Calculated properties

Compound  Space group  Functional  Result
monoclinic GeNi$_{3}$Sc$_{2}$Sn  Pm  BEEF-vdW  unit cell volume 227.9 Å³; number of formula units Z 2
tetragonal BaCu$_{2}$O$_{4}$Si  I4/mcm  r²SCAN  unit cell volume 518.1 Å³; number of formula units Z 4; volume per atom 16.19 Å³
Ti2Sn3S10  P-3m1  vdW-DF3-opt1  unit cell volume 316.7 Å³; number of formula units Z 1; volume per atom 21.11 Å³
tetragonal HfNi$_{2}$Si$_{4}$Zr  P4mm  r²SCAN  unit cell volume 119.8 Å³; number of formula units Z 1; volume per atom 14.98 Å³
tetragonal GaO$_{4}$P  I-4  GGA-PBE  unit cell volume (Z = 2) 187.2 Å³; volume per atom 15.60 Å³
hexagonal AlTa  P-6m2  PET-OMAD-S (machine-learned potential)  unit cell volume 33.48 Å³; number of atoms in the cell 2; volume per atom 16.74 Å³
orthorhombic Co$_{2}$SiZn  Cmmm  DFT-LDA  unit cell volume (Z = 2) 84.27 Å³
La2Zn2SiGe  C2221  HSE  unit cell volume 547.8 Å³; number of formula units Z 4
Ta4Pd  Fmmm  r²SCAN  unit cell volume (20 atoms) 346.5 Å³; volume per atom 17.32 Å³
triclinic AgBrCl$_{3}$Fe  P1  r2SCAN+U+rVV10  unit cell volume 164.9 Å³; number of atoms in the cell 6
tetragonal CaGe$_{2}$PtZn  I-4m2  optB86b-vdW  unit cell volume 186.8 Å³; number of atoms in the cell 10
rhombohedral AsHg$_{2}$I  R3m  MACE-MPA-0 (machine-learned potential)  unit cell volume (hexagonal axes, 12 atoms) 422.4 Å³
monoclinic Nb$_{2}$O$_{10}$Zr$_{3}$  C2/m  GGA-PBEsol  unit cell volume (30 atoms) 316.2 Å³
trigonal B$_{2}$Ba$_{4}$BrClO$_{6}$  P3m1  GGA-PBEsol  unit cell volume 278.3 Å³; number of formula units Z 1; volume per atom 19.88 Å³
tetragonal AgGe$_{2}$PdSr  I-4m2  BLYP  unit cell volume 227.4 Å³; number of atoms in the cell 10
CuAu-ordered AsGa$_{2}$P  P-4m2  GGA-PBE  unit cell volume 90.38 Å³; number of formula units Z 1